compound, symmetry, functional, result
orthorhombic Zn2ICl3, Pmm2, r²SCAN+rVV10, ⟨V_Bader⟩(Zn) 13.3 Å^3; ⟨V_Bader⟩(I) 41.7 Å^3; ⟨V_Bader⟩(Cl) 30.1 Å^3
monoclinic antimony telluride iodide, C2/m, r²SCAN+rVV10, ⟨V_Bader⟩(Sb) 25.8 Å^3; ⟨V_Bader⟩(Te) 37.5 Å^3; ⟨V_Bader⟩(I) 43.8 Å^3
monoclinic Y3Mg2Zn2, C2/m, DFT-r2SCAN, ⟨V_Bader⟩(Y) 21.0 Å^3; ⟨V_Bader⟩(Mg) 19.4 Å^3; ⟨V_Bader⟩(Zn) 33.1 Å^3
orthorhombic Pd3PtSb2, Cmc2_1, DFT-r2SCAN, ⟨V_Bader⟩(Pd) 17.2 Å^3; ⟨V_Bader⟩(Pt) 19.5 Å^3; ⟨V_Bader⟩(Sb) 17.7 Å^3
orthorhombic tin(II) oxide, Pca2_1, r²SCAN+rVV10, ⟨V_Bader⟩(Sn) 24.1 Å^3; ⟨V_Bader⟩(O) 13.9 Å^3
Sc2BC2, I4/mmm, DFT-r2SCAN, ⟨V_Bader⟩(Sc) 9.9 Å^3; ⟨V_Bader⟩(B) 6.0 Å^3; ⟨V_Bader⟩(C) 16.7 Å^3
monoclinic Ba6Bi2P, P2_1/c, r²SCAN+rVV10, ⟨V_Bader⟩(Ba) 41.0 Å^3; ⟨V_Bader⟩(Bi) 64.4 Å^3; ⟨V_Bader⟩(P) 39.5 Å^3
monoclinic BiPaS4, C2/m, r²SCAN+rVV10, ⟨V_Bader⟩(Bi) 22.3 Å^3; ⟨V_Bader⟩(Pa) 19.0 Å^3; ⟨V_Bader⟩(S) 30.5 Å^3
hexagonal TaNb3Se6, P6_322, DFT-r2SCAN, ⟨V_Bader⟩(Ta) 15.3 Å^3; ⟨V_Bader⟩(Nb) 14.7 Å^3; ⟨V_Bader⟩(Se) 24.9 Å^3
tetragonal Ca2MgAgN, P4/mmm, DFT-r2SCAN, ⟨V_Bader⟩(Ca) 14.2 Å^3; ⟨V_Bader⟩(Mg) 8.4 Å^3; ⟨V_Bader⟩(Ag) 43.6 Å^3; ⟨V_Bader⟩(N) 21.6 Å^3
monoclinic Ba5GaBr5, C2/m, r²SCAN+rVV10, ⟨V_Bader⟩(Ba) 31.5 Å^3; ⟨V_Bader⟩(Ga) 54.6 Å^3; ⟨V_Bader⟩(Br) 44.9 Å^3
rhombohedral ZnBeS2, R3m, DFT-r2SCAN, ⟨V_Bader⟩(Zn) 12.4 Å^3; ⟨V_Bader⟩(Be) 2.2 Å^3; ⟨V_Bader⟩(S) 26.7 Å^3